Q: What does r2SCAN give for monoclinic C4Nb2TaTi [P2/m]?
A: The density of states at the Fermi energy is 0.34 per eV per atom.